First-principles data

CaLaAuCu (space group P3m1) / HSE03+SOC / unit cell volume (4 atoms): 108.9 Å³
AlN (space group P63/mmc) / r2SCAN+D3(BJ) / cell volume: 33.44 Å³ / number of formula units Z: 2
SrCdAsCl (space group Pmm2) / DFT-PBEsol / unit cell volume: 103.3 Å³ / number of atoms in the cell: 4 / volume per atom: 25.83 Å³
Li2TaNbO6 (space group R3) / SevenNet-0 (machine-learned potential) / conventional cell volume (hexagonal axes): 329.7 Å³ / number of formula units Z: 3
In7PAs2Sb4 (space group R3m) / DFT-r2SCAN / unit cell volume (hexagonal axes, Z = 3): 1339 Å³
Hf4TiC2N3 (space group Immm) / DFT-r2SCAN / volume of the conventional unit cell (Z = 2): 231.9 Å³
orthorhombic perovskite YScO3 / DFT-HSE06 / volume of the unit cell: 243.9 Å³ / number of formula units Z: 4
Sc3AlO6 (space group R3) / DFT-PBE / unit cell volume (hexagonal axes): 330.9 Å³ / number of atoms in the cell: 30 / volume per atom: 11.03 Å³
NaCl-type ScC / DFT-PBEsol / cell volume (Z = 4): 99.76 Å³
Hf4AuSnN2 (space group P-6m2) / PET-OMat-S (machine-learned potential) / unit cell volume: 131.3 Å³ / number of formula units Z: 1
OsO3 (space group P6/mmm) / DFT-HSE06 / unit cell volume: 40.44 Å³ / number of formula units Z: 1
K2Hf3Se6 (space group C2/m) / DFT-r2SCAN / unit cell volume (Z = 2): 592.9 Å³ / volume per atom: 26.95 Å³